Simulation summary

CaMo2Si2C [P4/mmm] was studied in DFT-r2SCAN, where its colour parameter L* equals 79, its redness (a*) equals 1, its yellowness (b*) equals 9 and its C*ab equals 9.
LaPd6Zn [P4/mmm] was studied in DFT-r2SCAN, where its colour parameter L* equals 75, its redness (a*) equals 3, its yellowness (b*) equals -3 and its C*ab equals 4.
Within DFT-r2SCAN, Ta3Mo [Cmmm] is found to have a colour parameter L* of 75, a redness (a*) of 3, a yellowness (b*) of 0.00 and a C*ab of 3.
Within DFT-r2SCAN, Y2Zn17 [R-3m] is found to have a colour parameter L* of 82, a redness (a*) of 1, a yellowness (b*) of -6 and a C*ab of 6.
Within DFT-r2SCAN, Hf2PdZn [P4/mmm] is found to have a colour parameter L* of 80, a redness (a*) of -1, a yellowness (b*) of 9 and a C*ab of 9.
Lu2Rh2O7 [Fd-3m] was studied in DFT-r2SCAN, where its colour parameter L* equals 52, its redness (a*) equals 0.00, its yellowness (b*) equals -8 and its C*ab equals 8.
Zr9Ni2P4 [P4/mbm] was studied in DFT-r2SCAN, where its colour parameter L* equals 75, its redness (a*) equals 1, its yellowness (b*) equals 6 and its C*ab equals 6.
ordered SnSe0.8S0.2 [I4/mmm] was studied in r²SCAN+rVV10, where its colour parameter L* equals 83, its redness (a*) equals 0.00, its yellowness (b*) equals -4 and its C*ab equals 4.
Within DFT-r2SCAN, ThSi2-type BaGe2 is found to have a colour parameter L* of 67, a redness (a*) of 8, a yellowness (b*) of -2 and a C*ab of 9.
Within DFT-r2SCAN, Sr2IrAuN [P4/mmm] is found to have a colour parameter L* of 77, a redness (a*) of -3, a yellowness (b*) of 7 and a C*ab of 7.
V5Cr4Fe [P4/mmm] was studied in DFT-r2SCAN, where its colour parameter L* equals 78, its redness (a*) equals -2, its yellowness (b*) equals -4 and its C*ab equals 4.
Ni2In-type MnPtGa was studied in DFT-r2SCAN, where its colour parameter L* equals 77, its redness (a*) equals -3, its yellowness (b*) equals 6 and its C*ab equals 6.
Within DFT-r2SCAN, Y2Al [Pnma] is found to have a colour parameter L* of 78, a redness (a*) of -1, a yellowness (b*) of 5 and a C*ab of 5.
Within DFT-r2SCAN, VNiGa [I4mm] is found to have a colour parameter L* of 78, a redness (a*) of -1, a yellowness (b*) of 1 and a C*ab of 2.
AlB2-type MgB2 [P6/mmm] was studied in DFT-r2SCAN, where its colour parameter L* equals 78, its redness (a*) equals 6, its yellowness (b*) equals 19 and its C*ab equals 20.
Within DFT-r2SCAN, CaPtCuGe2 [I-4m2] is found to have a colour parameter L* of 70, a redness (a*) of 13, a yellowness (b*) of 4 and a C*ab of 14.
Y4AuS3 [Cmmm] was studied in DFT-r2SCAN, where its colour parameter L* equals 72, its redness (a*) equals 1, its yellowness (b*) equals 8 and its C*ab equals 8.
Within DFT-r2SCAN, Y2Ni3Cu4 [Fmmm] is found to have a colour parameter L* of 78, a redness (a*) of 3, a yellowness (b*) of 2 and a C*ab of 3.
Ni4Cu [Immm] was studied in DFT-r2SCAN, where its colour parameter L* equals 86, its redness (a*) equals 0.00, its yellowness (b*) equals 1 and its C*ab equals 1.
TaWMo2 [Immm] was studied in DFT-r2SCAN, where its colour parameter L* equals 80, its redness (a*) equals 2, its yellowness (b*) equals -1 and its C*ab equals 2.
Within DFT-r2SCAN, Ag6Zn [R-3m] is found to have a colour parameter L* of 98, a redness (a*) of -1, a yellowness (b*) of 2 and a C*ab of 2.
Sc4Pd3Ga16 [P4/mmm] was studied in DFT-r2SCAN, where its colour parameter L* equals 83, its redness (a*) equals 1, its yellowness (b*) equals 1 and its C*ab equals 1.
NbRuSi [Pnma] was studied in DFT-r2SCAN, where its colour parameter L* equals 79, its redness (a*) equals -1, its yellowness (b*) equals 3 and its C*ab equals 3.
Mn2CuSb3 [P-4m2] was studied in DFT-r2SCAN, where its colour parameter L* equals 79, its redness (a*) equals 6, its yellowness (b*) equals -3 and its C*ab equals 7.
Within r²SCAN+rVV10, InSb2Se [R3m] is found to have a colour parameter L* of 78, a redness (a*) of -2, a yellowness (b*) of 1 and a C*ab of 2.
Nb2Pd9Bi [P4/mmm] was studied in DFT-r2SCAN, where its colour parameter L* equals 82, its redness (a*) equals 1, its yellowness (b*) equals 2 and its C*ab equals 2.
W2Zn9Ga3 [P-3m1] was studied in DFT-r2SCAN, where its colour parameter L* equals 70, its redness (a*) equals 1, its yellowness (b*) equals -6 and its C*ab equals 6.
CaYPt4Si4 [P4mm] was studied in DFT-r2SCAN, where its colour parameter L* equals 76, its redness (a*) equals -2, its yellowness (b*) equals 16 and its C*ab equals 16.
Within DFT-r2SCAN, YMgCu4 [F-43m] is found to have a colour parameter L* of 82, a redness (a*) of 5, a yellowness (b*) of 10 and a C*ab of 11.
Within DFT-r2SCAN, Ag3Zn [P63/mmc] is found to have a colour parameter L* of 96, a redness (a*) of -2, a yellowness (b*) of 8 and a C*ab of 8.
Ta3Fe [P4/mmm] was studied in DFT-r2SCAN, where its colour parameter L* equals 80, its redness (a*) equals 2, its yellowness (b*) equals 4 and its C*ab equals 5.
Within DFT-r2SCAN, HfAg4 [I4/m] is found to have a colour parameter L* of 80, a redness (a*) of 3, a yellowness (b*) of 5 and a C*ab of 6.